First-principles data

Formula & Space group & Case & Method & Result \\
\hline
KU$_{2}$O$_{6}$ & P4mm & - & r2SCAN+U & net magnetic moment μ 0.00 μ_B/atom \\
SiGe$_{7}$ & P$\bar{4}$m2 & under 3 GPa & rSCAN & calculated direct gap E$_{g}$,dir 0.773 eV \\
SrZn6Al4 & P-6m2 & - & r2SCAN meta-GGA & bulk resistivity times mean free path along the axis where the product is largest 19.3 ×10⁻¹⁶ Ω m² \\
Y$_{3}$Ge$_{6}$N$_{11}$ & P4bm & - & r2SCAN meta-GGA & energy above the hull (EAH) 34 meV/atom; cohesive energy per atom 5.08 eV atom⁻¹; density ρ 5.29 g/cm^3 \\